We ran HSE on N on P's site next to O on P's site in zinc-blende InP (space group F-43m) and found that its binding energy (positive = bound) for EF at the VBM is 0.13 eV, its binding energy (positive = bound) for EF at midgap is 0.13 eV, its binding energy (positive = bound) for EF at the CBM is 0.24 eV and its binding energy (positive = bound) for neutral defects is 0.12 eV.
We ran PBE0 on a Sb substitutional on Sn complexed with a Nb substitutional on Sn in tetragonal rutile SnO2 and found that its binding energy (positive = bound) for Nb_Sn⁺¹ + Sb_Sn⁺¹ → (Nb_Sn–Sb_Sn)⁺² is -0.30 eV.
When Mg on Si's site next to interstitial O in beta-Si3N4 (space group P63/m) is calculated with PBE0 (remark: Mg_Si–O_i(0) can rearrange into a lower defect; Mg_Si–O_i can rearrange into a lower defect), the binding energy (positive = bound) for Mg_Si⁰ + O_i⁰ → (Mg_Si–O_i)⁰ is 1.39 eV.
When Ca on Hf's site next to interstitial F in monoclinic HfO2 (space group P21/c) is calculated with r²SCAN (remark: Ca_Hf–F_i(-1) can rearrange into a lower defect; the host may rearrange around Ca_Hf–F_i(-1); Ca_Hf–F_i can rearrange into a lower defect; the host may rearrange around Ca_Hf(0); F_i can rearrange into a lower defect), the binding energy (positive = bound) for Ca_Hf⁰ + F_i⁻¹ → (Ca_Hf–F_i)⁻¹ is 1.90 eV.
We ran HSE on a W substitutional on Mo complexed with a F substitutional on S in 2H-MoS2 and found that its binding energy (positive = bound) for F_S⁺¹ + W_Mo⁰ → (F_S–W_Mo)⁺¹ is -0.06 eV, its binding energy (positive = bound) for F_S⁰ + W_Mo⁰ → (F_S–W_Mo)⁰ is -0.02 eV and its binding energy (positive = bound) for F_S⁻¹ + W_Mo⁰ → (F_S–W_Mo)⁻¹ is -0.04 eV.
We ran HSE on a N substitutional on C complexed with an As substitutional on Si in 4H-SiC and found that its binding energy (positive = bound) for EF at the VBM is -1.06 eV, its binding energy (positive = bound) for EF at midgap is -1.06 eV, its binding energy (positive = bound) for EF at the CBM is 1.57 eV and its binding energy (positive = bound) for neutral defects is 1.57 eV.
When interstitial H complexed with the Al vacancy in AlAs is calculated with r²SCAN (remark: v_Al–H_i can rearrange into a lower defect; v_Al can rearrange into a lower defect), the binding energy (positive = bound) for V_Al⁰ + H_i⁺¹ → (V_Al–H_i)⁺¹ is 1.31 eV, the binding energy (positive = bound) for V_Al⁻¹ + H_i⁺¹ → (V_Al–H_i)⁰ is 1.93 eV, the binding energy (positive = bound) for V_Al⁻² + H_i⁺¹ → (V_Al–H_i)⁻¹ is 2.27 eV and the binding energy (positive = bound) for V_Al⁻¹ + H_i⁻¹ → (V_Al–H_i)⁻² is 2.17 eV.
When La on Zr's site next to Ti on Hf's site in HfZrO4 (space group Pc) (an ordered alloy) is calculated with r²SCAN, the binding energy (positive = bound) for La_Zr⁰ + Ti_Hf⁰ → (La_Zr–Ti_Hf)⁰ is 0.36 eV, the binding energy (positive = bound) for La_Zr⁻¹ + Ti_Hf⁰ → (La_Zr–Ti_Hf)⁻¹ is 0.23 eV, the binding energy (positive = bound) for La_Zr⁻¹ + Ti_Hf⁻¹ → (La_Zr–Ti_Hf)⁻² is 0.06 eV and the binding energy (positive = bound) for La_Zr⁻¹ + Ti_Hf⁻² → (La_Zr–Ti_Hf)⁻³ is -0.13 eV.
We ran HSE on a Sn substitutional on Ga complexed with a Mn substitutional on Ga in GaN and found that its binding energy (positive = bound) for Mn_Ga⁺¹ + Sn_Ga⁺¹ → (Mn_Ga–Sn_Ga)⁺² is -0.35 eV, its binding energy (positive = bound) for Mn_Ga⁰ + Sn_Ga⁺¹ → (Mn_Ga–Sn_Ga)⁺¹ is 0.08 eV and its binding energy (positive = bound) for Mn_Ga⁻¹ + Sn_Ga⁺¹ → (Mn_Ga–Sn_Ga)⁰ is 0.47 eV.
When a N substitutional on O complexed with a La substitutional on Zr in monoclinic ZrO2 (space group P2_1/c) is calculated with r²SCAN (remark: the host may rearrange around La_Zr–N_O(+6); La_Zr–N_O(+6) may not be converged; the host may rearrange around La_Zr(+1)), the binding energy (positive = bound) for La_Zr⁺¹ + N_O⁺⁵ → (La_Zr–N_O)⁺⁶ is 0.89 eV.
When Ga on In's site next to N on O's site in bixbyite In2O3 (space group Ia-3) is calculated with HSE, the binding energy (positive = bound) for EF at midgap is 0.99 eV, the binding energy (positive = bound) for EF at the CBM is -0.02 eV and the binding energy (positive = bound) for neutral defects is 0.11 eV.
When Ca on Y's site next to a vacancy of Y in cubic Y2O3 (space group Ia-3) is calculated with r²SCAN, the binding energy (positive = bound) for Ca_Y⁻¹ + V_Y⁻² → (Ca_Y–V_Y)⁻³ is -0.32 eV.